[MACE-MPA-0 (machine-learned potential)] In2Ag3 [P-3m1]: volume of the unit cell (Z = 1) = 110.3 Å³
[DFT-PBEsol] Al4GaIr5 [P4/mmm]: volume of the unit cell = 134.4 Å³, number of formula units Z = 1